DFT results

formula & symmetry & system & experimental value & theory & result \\
\hline
CoScZn & Imma, orthorhombic & - & - & PBEsol+DMFT & electronic specific-heat coefficient γ 5.388 mJ/(mol K²) \\
KPaAs2 & R-3m & - & - & r²SCAN+rVV10 & lattice vibrational entropy at 50 K 20.0 J/(mol K); lattice vibrational entropy at 100 K 60.0 J/(mol K); lattice vibrational entropy at 200 K 118.8 J/(mol K); lattice vibrational entropy at 298 K 156.4 J/(mol K); lattice vibrational entropy at 600 K 224.8 J/(mol K); lattice vibrational entropy at 1000 K 275.6 J/(mol K) \\
Ni3O8Zn2 & C2/m, monoclinic & - & - & r²SCAN+U & lattice vibrational entropy at 50 K 8 J/(mol K); lattice vibrational entropy at 100 K 39 J/(mol K); lattice vibrational entropy at 200 K 118 J/(mol K); lattice vibrational entropy at 298 K 196 J/(mol K); lattice vibrational entropy at 600 K 382 J/(mol K); lattice vibrational entropy at 1000 K 538 J/(mol K) \\
HfTi2PdNi3P4 & Pm & - & - & PBEsol+DMFT & electronic specific-heat coefficient γ 5.38 mJ/(mol K²) \\
Al5Cu2La & Immm, orthorhombic & - & - & r2SCAN & energy above the convex hull 0.0 meV/atom; atomization energy per atom 4.13 eV per atom; total density of states (TDOS) at E_F 0.29 per eV per atom; bare electronic specific heat coefficient γ 5.52 mJ/(mol K²); D_calc 4.75 g/cm3 \\
Cl8K6Mg & Fm-3m, cubic & - & - & r²SCAN, harmonic, at constant volume & harmonic heat capacity at 298 K by r2SCAN 360 J/(mol K) \\
wurtzite-stannite Cu2GeHgS4 & - & - & - & r2SCAN & constant-volume heat capacity at 50 K 61.6 J/(mol K); constant-volume heat capacity at 100 K 113.6 J/(mol K); constant-volume heat capacity at 200 K 164.8 J/(mol K); constant-volume heat capacity at 298 K 182.4 J/(mol K); constant-volume heat capacity at 600 K 195.2 J/(mol K); constant-volume heat capacity at 1000 K 197.6 J/(mol K) \\
Ca2GdO3 & P-3m1, trigonal & - & - & r2SCAN & energy above the convex hull 73 meV/atom; atomization energy per atom 5.89 eV per atom; total density of states (TDOS) at E_F 0.17 per eV per atom; bare electronic specific heat coefficient γ 2.40 mJ/(mol K²); D_calc 5.65 g/cm3 \\
Ni2S3Te & R-3m, rhombohedral & - & - & r²SCAN+rVV10, harmonic & first phonon band gap edge ratio from r2SCAN (upper/lower, 1 when there is no gap) 1.03; r2SCAN ZPE 41.5 meV/atom; S_vib(298 K, r2SCAN) 169.8 J/(mol K) \\
In2La12Ru3 & I4/mmm, tetragonal & - & - & r2SCAN & energy above the convex hull 81 meV/atom; atomization energy per atom 4.47 eV per atom; total density of states (TDOS) at E_F 1.07 per eV per atom; bare electronic specific heat coefficient γ 42.8 mJ/(mol K²); D_calc 6.77 g/cm3 \\
PaPuSe4Tl2 & P2/m, monoclinic & - & - & r²SCAN+rVV10 & energy above the convex hull 53 meV/atom; atomization energy per atom 4.53 eV per atom; total density of states (TDOS) at E_F 0.34 per eV per atom; bare electronic specific heat coefficient γ 6.32 mJ/(mol K²); D_calc 8.42 g/cm3; spin-orbit-corrected formation energy per atom -1.222 eV per atom \\
Ga2NP & Cm, monoclinic & - & - & PET-OMAD-S (machine-learned potential) & direction-averaged CLTE at 300 K 5.243 ppm/°C; Grüneisen γ(300 K) 0.790; C_p at 300 K 82.48 J/(mol K); entropy S at T = 298.15 K 91.48 J/(mol K) \\
MgRhZn6 & P6/mmm, hexagonal & - & - & r2SCAN & energy above the convex hull 99 meV/atom; atomization energy per atom 2.17 eV per atom; total density of states (TDOS) at E_F 0.36 per eV per atom; bare electronic specific heat coefficient γ 6.80 mJ/(mol K²); D_calc 7.28 g/cm3 \\
Ge2Te2TiZr & P4mm, tetragonal & - & - & PBEsol+DMFT & electronic specific-heat coefficient γ 3.036 mJ/(mol K²) \\
MoNb3W2 & Imma, orthorhombic & - & - & r2SCAN & energy above the convex hull 17 meV/atom; atomization energy per atom 6.88 eV per atom; total density of states (TDOS) at E_F 0.56 per eV per atom; bare electronic specific heat coefficient γ 7.92 mJ/(mol K²); D_calc 12.26 g/cm3; spin-orbit-corrected formation energy per atom -0.057 eV per atom \\
niobium monoxide (NbO) & Pm-3m, cubic & at 2.5 GPa & NbO (ordered defect NaCl, Pm-3m) at ambient pressure: Sommerfeld coefficient = 2.48 mJ/(mol K²) & PBEsol+DMFT & electronic specific-heat coefficient γ 2.586 mJ/(mol K²) \\